Calculated properties

Boltzmann equation in r²SCAN+U predicts that MnSc2GeO6 (R3, No. 146) (temperature: 300) has an average phonon linewidth-to-frequency ratio at room temperature from the Boltzmann transport equation with r2SCAN+U of 1.91 % and an off-diagonal share of the phonon thermal conductivity at room temperature in an r2SCAN+U BTE calculation of 4.88 %.